First-principles data

[r²SCAN with HSE06 band edges] orthorhombic Ca4MgSi2N6 (No. 70), V_N, site 16f at 0.12 0.49 0.12, in the growth that favours it most: formation energy with the Fermi level at midgap = 0.81 eV
[HSE06 hybrid DFT] trigonal Rb3CdNi2F9 (No. 164): theoretical electronic band gap = 6.0 eV
[HSE06 hybrid DFT] delafossite silver gallium oxide (No. 166), C_O (remark: further charges may be stable): (+4/+3) transition level above the valence band = 0.11 eV, (+4/+3) transition level below the conduction band = 1.91 eV, (+3/+2) triple donor level above the valence band = 0.52 eV, (+3/+2) triple donor level below the conduction band = 1.50 eV, (+2/0) transition level above the valence band = 1.02 eV, (+2/0) transition level below the conduction band = 1.00 eV
[r²SCAN+rVV10] monoclinic Hf2SbTe2 (No. 11): L* value = 69, CIE a* = -1, CIELAB b* (+ yellow, − blue) = 3, CIELAB chroma C* = 3
[r²SCAN+rVV10] tetragonal ordered Mg0.2Zn0.8S (No. 82): Debye average elastic wave velocity (vm) = 3.20 km s⁻¹, max. P-wave velocity VP over all directions = 6.04 km s⁻¹, lowest elastic wave velocity along any direction = 2.22 km s⁻¹, Zac (polycrystalline) = 20.9 MRayl, Cahill minimum thermal conductivity κ_min at 300 K = 0.78 W m⁻¹ K⁻¹
[DFT (PBEsol)] tetragonal K4InBr5 (No. 87): enthalpy of formation = -1.6 eV/atom
[r²SCAN with HSE06 band edges] monoclinic Fr2ZrW3O12 (No. 5), Al_Zr (remark: further charges may be stable): ZPL (e⁻ capture at q = 0) = 3.35 eV
[r²SCAN+rVV10] monoclinic In2HfI2Cl4 (No. 12): cell volume per atom = 33 A^3/atom
[DFT (PBEsol)] rhombohedral ordered InP0.25Sb0.75 (No. 160), -3% biaxial strain in the (0001) plane: theoretical electronic band gap = 0.0 eV
[r2SCAN meta-GGA] SrZn3Al2 (Cmcm): real part of the dielectric function at 633 nm = -7.6, imaginary relative permittivity (2nk) at 633 nm = 37
[r²SCAN+rVV10] Pd2Si(0001) on top of HfSe2(0001): shortest interatomic distance across the interface = 2.58 Å, interface dipole = -0.51 eV
[AM05] cubic CsNa2Bi (No. 225): enthalpy of formation = -0.3 eV/atom
[r²SCAN+rVV10] CaFeSi2O6 (C2/c): enthalpy of formation = -2.8 eV/atom; vs observed: formation enthalpy -2839.9 kJ/mol (hedenbergite, 298.15 K)
[r2SCAN meta-GGA] monoclinic ScNi3As2 (No. 12): n(As 4p) per atom summed over filled states = 3.9, EF-referenced center of mass of the occupied As 4p partial DOS = -4.97 eV
[r²SCAN with spin–orbit coupling] monoclinic Bi2O2(SO4) (No. 15), conduction-band electrons: (PF/τ)_max (300 K, abs(S) ≥ 100 μV/K) = 4.4 ×10¹⁰ W/(m K² s)
[r2SCAN meta-GGA] orthorhombic CaLaSn2 (No. 38): mean Bader atomic volume of calcium = 16.1 Å3, mean Bader atomic volume of lanthanum = 27.0 Å3, mean Bader atomic volume of tin = 41.0 Å3